When ZrTa5 (P2/m) is calculated with hybrid DFT (HSE06), the unit cell volume is 113.0 Å³ and the number of formula units Z is 1. We ran SevenNet-0 (machine-learned potential) on Sr2ZrRuO6 (P4/mbm) and found that its unit cell volume (20 atoms) is 269.1 Å³. When Li2Mn2GaTe5 (Cc) is calculated with DFT (r2SCAN), the unit cell volume is 1223 Å³, the number of atoms in the cell is 40 and the volume per atom is 30.58 Å³. We ran DFT (PBEsol) on CaMg5AlIn (C2/c) and found that its unit cell volume (32 atoms) is 742.5 Å³ and its volume per atom is 23.20 Å³. We ran DFT (PBEsol) on Ti4TaNbP2 (Amm2) and found that its unit cell volume is 242.0 Å³, its number of formula units Z is 2 and its volume per atom is 15.12 Å³. We ran MS-PBEl on SrLaAg2Sn2 (P-3m1) and found that its unit cell volume is 166.0 Å³ and its number of formula units Z is 1. We ran optB88-vdW on B1 CdO and found that its unit cell volume is 106.6 Å³ and its number of formula units Z is 4. We ran MS-PBEl on Sr2ScO3F (P4/nmm) and found that its unit cell volume (14 atoms) is 219.2 Å³ and its volume per atom is 15.66 Å³.